Q: What does PBEsol+DMFT give for the (101) surface of Cu2SiSe4 in I-42m (9.5 Å film)?
A: The electronic specific-heat coefficient γ is 8.218 mJ/(mol K²).

Q: What does r2SCAN give for Co3Ni12Rh in P4/mmm?
A: The energy above the convex hull is 23 meV atom⁻¹, the E_coh per atom is 4.70 eV atom⁻¹, the DOS at EF is 1.03 per eV per atom, the band value of the electronic specific heat coefficient is 39.0 mJ/(mol K²) and the D_calc is 9.40 g/cm^3.

Task: estimate the r2SCAN result for Co–Si–B glass (62 at.% Co, 10 at.% Si and 28 at.% B) (remark: a learned potential made the glass).
Answer: vibrational entropy (300 K) 2.62 k_B per atom and zero-point vibrational energy 57.0 meV atom⁻¹

Q: What does r2SCAN give for Hf3ZrZn4 in P4/mmm?
A: The energy above the convex hull is 20 meV atom⁻¹, the E_coh per atom is 4.09 eV atom⁻¹, the DOS at EF is 0.20 per eV per atom, the band value of the electronic specific heat coefficient is 3.68 mJ/(mol K²), the D_calc is 10.36 g/cm^3 and the ΔHf (incl. SOC) is -0.260 eV atom⁻¹.

Q: What does r2SCAN give for BaLa3 in R-3m?
A: The energy above the convex hull is 81 meV atom⁻¹, the E_coh per atom is 3.38 eV atom⁻¹, the DOS at EF is 1.21 per eV per atom, the band value of the electronic specific heat coefficient is 11.36 mJ/(mol K²) and the D_calc is 5.38 g/cm^3.

Task: estimate the PET-MAD, harmonic, at constant volume, on a structure that the potential relaxed and DFT didn't result for Y2ThRu6 in C2/c.
Answer: harmonic phonon heat capacity at 298 K calculated with a machine-learned potential 216.9 J/(mol K)

Task: estimate the r2SCAN result for NbVPd4 in Pmmm.
Answer: energy above the convex hull 14 meV atom⁻¹, E_coh per atom 4.95 eV atom⁻¹, DOS at EF 0.64 per eV per atom, band value of the electronic specific heat coefficient 9.12 mJ/(mol K²) and D_calc 10.48 g/cm^3

Q: What does r2SCAN give for Cu2ZnSnSe3S in P1?
A: The vib. entropy (50 K) is 40.8 J/(mol K), the vib. entropy (100 K) is 111.2 J/(mol K), the vib. entropy (200 K) is 220.0 J/(mol K), the vib. entropy (298 K) is 293.6 J/(mol K), the vib. entropy (600 K) is 428.8 J/(mol K) and the vib. entropy (1000 K) is 529.6 J/(mol K).

Task: estimate the r2SCAN+rVV10 result for PbHfS3 in Pnma.
Answer: Cv(50 K) 40.0 J/(mol K), Cv(100 K) 74.0 J/(mol K), Cv(200 K) 105.5 J/(mol K), Cv(298 K) 115.5 J/(mol K), Cv(600 K) 122.5 J/(mol K) and Cv(1000 K) 124.0 J/(mol K)

Q: What does PBEsol+DMFT give for RhNiAl2 in Fm-3m?
A: The electronic specific-heat coefficient γ is 6.120 mJ/(mol K²).

Q: What does PET-OMAD-S (machine-learned potential) give for InSiP in R3m?
A: The entropy (298.15 K) is 84.12 J/(mol K).

Q: What does r2SCAN give for Y6Zn5Ge in Cmmm?
A: The energy above the convex hull is 45 meV atom⁻¹, the E_coh per atom is 3.47 eV atom⁻¹, the DOS at EF is 0.80 per eV per atom, the band value of the electronic specific heat coefficient is 22.7 mJ/(mol K²) and the D_calc is 5.73 g/cm^3.

Q: What does r2SCAN give for Y3RhGa5 in P-62m?
A: The energy above the convex hull is 0.0 meV atom⁻¹, the E_coh per atom is 4.40 eV atom⁻¹, the DOS at EF is 0.29 per eV per atom, the band value of the electronic specific heat coefficient is 6.03 mJ/(mol K²) and the D_calc is 6.75 g/cm^3.

Task: estimate the r2SCAN+rVV10 result for Ba2GaSnP in P2_1/m.
Answer: energy above the convex hull 10 meV atom⁻¹, E_coh per atom 3.84 eV atom⁻¹, DOS at EF 0.03 per eV per atom, band value of the electronic specific heat coefficient 0.35 mJ/(mol K²), D_calc 4.77 g/cm^3 and ΔHf (incl. SOC) -0.938 eV atom⁻¹

Q: What does r2SCAN+rVV10 give for amorphous Ge–Te–Se (24 at.% Ge, 21 at.% Te and 55 at.% Se) (remark: a learned potential made the glass)?
A: The vibrational entropy (300 K) is 5.12 k_B per atom and the zero-point vibrational energy is 25.8 meV atom⁻¹.

Q: What does PBEsol+DMFT give for NbPdCu4 in F-43m?
A: The electronic specific-heat coefficient γ is 12.210 mJ/(mol K²).